Computed values

We ran DFT-r2SCAN on tetragonal Nb6MoNi in I4/mmm and found that its CIE 1976 lightness is 85, its a* value is 0.00, its yellowness (b*) is 5 and its C*_ab is 5.
We ran DFT-r2SCAN on trigonal PdCuSn2 in P-3m1 and found that its CIE 1976 lightness is 89, its a* value is -3, its yellowness (b*) is 3 and its C*_ab is 4.
We ran r²SCAN+rVV10 on monoclinic Ca2ScHfSb4 in P2/m and found that its CIE 1976 lightness is 67, its a* value is 6, its yellowness (b*) is 10 and its C*_ab is 11.
We ran DFT-r2SCAN on orthorhombic TaNbMo2B4 in Amm2 and found that its CIE 1976 lightness is 77, its a* value is 2, its yellowness (b*) is 4 and its C*_ab is 5.